| Formula | Symmetry | Theory | Result |
|---|---|---|---|
| CdLu2Se4 | Pnma, no. 62 | r2SCAN+rVV10 | cell volume V (28 atoms) 747.0 Å³; volume per atom 26.68 Å³ |
| Cd4ZnS5 | R3m | Stillinger-Weber (force field) | unit cell volume (hexagonal axes) 710.9 Å³; number of atoms in the cell 30 |
| InAl3N4 | Cm | r2SCAN | unit-cell volume 185.9 Å³; number of formula units Z 2 |
| GeIrTi | F-43m, no. 216 | LAK | volume of the unit cell 213.2 Å³; number of formula units Z 4 |
| CuInO3SSr2 | P4/nmm, no. 129 | LDA+U | unit cell volume 248.2 Å³; number of atoms in the cell 16 |
| Ga5As4Bi | Imm2 | GFN1-xTB (tight binding) | unit cell volume 530.5 Å³; number of formula units Z 2; volume per atom 26.53 Å³ |
| FeMgMoO4 | Imma, no. 74 | r2SCAN+U | unit cell volume (28 atoms) 320.3 Å³ |
| BFeNb | P-62m, no. 189 | PBE | volume of the conventional unit cell 99.63 Å³; number of atoms in the cell 9 |
| Hf2N5Zr3 | I4/mmm, no. 139 | PBE | cell volume V 238.9 Å³; number of formula units Z 2 |
| AgAl4CuNiPt | Pmm2, no. 25 | r2SCAN | unit cell volume (8 atoms) 112.9 Å³ |
| Al3O6Sc | P-3m1, no. 164 | PBEsol | volume of the unit cell (Z = 1) 97.34 Å³ |
| ordered Bi2InTa0.25Nb0.75O7 | P2/m, no. 10 | HSE06 | unit cell volume (44 atoms) 601.5 Å³; volume per atom 13.67 Å³ |